Calculated properties

Formula; Symmetry; Case; Theory; Result
double perovskite LiPr₂OsO₆; -; T/K = 600; r²SCAN; "upper cut-off frequency enclosing 50% of the integrated spectral thermal conductivity κ(ω) 52 1/cm; upper cut-off frequency enclosing 90% of the integrated spectral thermal conductivity κ(ω) 137 1/cm"
Cu3Ga2(SeO3)6; P21/c; -; r²SCAN; net spin moment 0.0 Bohr magnetons per atom